Zn₃Pt₂Ga₄ intermetallic (space group C2/m) was studied in r2SCAN, where its energy of formation equals -0.3 eV per atom. TiN(001)/C-terminated tungsten carbide-structured MoC(0001) was studied in r2SCAN+rVV10, where its work of separation equals 4.19 J/m², its work of adhesion (at most twice the metal's surface energy) equals 3.56 J/m², its contact angle equals 0 degrees and its spacing equals 1.89 Å.